At the r2SCAN level, tetragonal MoPt14Cu (space group P4/mmm, no. 123) shows an energy above hull of 21 meV/atom, a cohesive energy of 5.69 eV/atom, a states at Fermi level of 1.16 per eV per atom, an unenhanced Sommerfeld coefficient of 43.7 mJ/(mol K²), a density of 19.92 g/cm³ and a formation energy with spin-orbit coupling of -0.118 eV/atom.